r2SCAN gives orthorhombic Ni3Cu6Ag2Au2Al6 [Cmmm, #65] a volume of the unit cell of 1006 Å³ and a number of formula units Z of 4.
PET-OMat-S (machine-learned potential) gives trigonal Ca6Pt2Au [P-31m, #162] a volume of the unit cell of 295.8 Å³, a number of formula units Z of 1 and a volume per atom of 32.87 Å³.
PBEsol predicts that rhombohedral Ga2NP [R3m, #160] has a unit cell volume (hexagonal axes) of 186.5 Å³, a number of formula units Z of 3 and a volume per atom of 15.54 Å³.
LDA predicts that tetragonal YPbS2 [P4/mmm, #123] has a conventional cell volume of 89.83 Å³ and a number of formula units Z of 1.
PET-OMAD-S (machine-learned potential) gives rhombohedral MgCdSe2 [R3m, #160] a cell volume V (hexagonal axes) of 325.8 Å³ and a number of formula units Z of 3.
r2SCAN+rVV10 gives triclinic AgTcCl6 [P-1, #2] a unit-cell volume of 179.0 Å³, a number of atoms in the cell of 8 and a volume per atom of 22.38 Å³.
r2SCAN predicts that trigonal Y9In3N2 [P-3m1, #164] has a volume of the unit cell (14 atoms) of 340.8 Å³.
PBEsol predicts that hexagonal LiIr [P-6m2, #187] has a volume of the unit cell (2 atoms) of 26.26 Å³.
r2SCAN gives AcZrO2N [Pc] a cell volume V of 296.4 Å³ and a number of formula units Z of 4.
r2SCAN+U gives orthorhombic lithium cuprate [Immm, #71] a unit cell volume of 97.10 Å³, a number of formula units Z of 2 and a volume per atom of 9.710 Å³.
PBEsol gives rhombohedral Cd3Zn4S7 [R3m, #160] a cell volume V (hexagonal axes) of 901.4 Å³, a number of atoms in the cell of 42 and a volume per atom of 21.46 Å³.
HISS+SOC predicts that trigonal CaCu2Se2 [P-3m1, #164] has a unit cell volume of 99.58 Å³, a number of atoms in the cell of 5 and a volume per atom of 19.92 Å³.
HSE06 predicts that monoclinic TaNBr2 [P2_1/m, #11] has a unit cell volume (8 atoms) of 277.9 Å³.
HSE06 predicts that orthorhombic Cd2ZnSe2S [Imm2, #44] has a cell volume V of 308.2 Å³ and a number of formula units Z of 2.
HSE06 predicts that orthorhombic YAuOS [Cmme, #67] has a cell volume of 282.3 Å³ and a number of formula units Z of 4.
r2SCAN+SOC predicts that monoclinic Cd2Zn2STe2Se [Pm, #6] has a volume of the conventional unit cell (8 atoms) of 222.0 Å³ and a volume per atom of 27.75 Å³.
r2SCAN+U predicts that monoclinic TaWO5 [C2/c, #15] has a unit cell volume of 340.5 Å³, a number of atoms in the cell of 28 and a volume per atom of 12.16 Å³.
r2SCAN gives monoclinic lutetium pyrogermanate [C2/m, #12] a cell volume V of 300.6 Å³ and a number of atoms in the cell of 22.
PET-OMat-S (machine-learned potential) predicts that Fe5Co3Pd2 [P4/mmm] has a cell volume V (10 atoms) of 124.4 Å³.
revPBE gives tetragonal Ge3C [P-4m2, #115] a cell volume (4 atoms) of 73.26 Å³.
r2SCAN+rVV10 gives monoclinic Si4CSn3 [Pm, #6] a cell volume V of 174.7 Å³ and a number of formula units Z of 1.
r2SCAN predicts that rhombohedral Sc8AlIn3Se4 [R-3m, #166] has a cell volume (hexagonal axes) of 1064 Å³ and a number of formula units Z of 3.
r2SCAN gives SrCaMgN6C6O6 [R3] a unit-cell volume (hexagonal axes, 63 atoms) of 650.2 Å³ and a volume per atom of 10.32 Å³.
r2SCAN gives stannite Cu2HgGeS4 a cell volume (Z = 2) of 318.3 Å³.
PBEsol predicts that orthorhombic SrFe2OS2 [Pmmn, #59] has a cell volume V of 217.2 Å³ and a number of formula units Z of 2.
r2SCAN gives TlReO4 [I-42m] a volume of the conventional unit cell (Z = 2) of 245.3 Å³.
r2SCAN+rVV10 gives orthorhombic Y3RuSb6 [Pmmn, #59] a unit cell volume (20 atoms) of 521.2 Å³.
OFR2 gives TiNiSb [F-43m] a unit cell volume of 203.9 Å³ and a number of atoms in the cell of 12.
r2SCAN predicts that orthorhombic Lu3Si5N9O [Pbcm, #57] has a volume of the unit cell (Z = 4) of 832.3 Å³.
WC predicts that LiZrIrGe [F-43m] has a unit cell volume (Z = 4) of 242.0 Å³.
PET-MAD-S 1.6 (machine-learned potential) predicts that orthorhombic SnSSe [I2_12_12_1, #24] has a volume of the conventional unit cell of 359.6 Å³ and a number of atoms in the cell of 12.
r2SCAN gives Cd2TeSe [Cm] a unit cell volume of 512.0 Å³ and a number of formula units Z of 4.